Computed values

Crystal; Space group; Theory; E_hull [meV/atom]; Atomisation energy per atom [eV atom⁻¹]; ρ_calc [g/cc]
Nb2Sr4O9; P63/m; r2SCAN meta-GGA; 0.0; 6.22; 4.80